Computed values

compound  symmetry  theory  result
orthorhombic BaSc₂Se₄  #63  r2SCAN+SOC  valence split off energy 0.36 eV; valence spin splitting 0.00 meV; valence spin splitting coefficient α 0.00 eV Å; conduction spin splitting 0.00 meV; conduction spin splitting coefficient α 0.00 eV Å
AlN  F-43m  r2SCAN+SOC  valence split off energy 0.019 eV; valence spin splitting 0.00 meV; conduction spin splitting 0.00 meV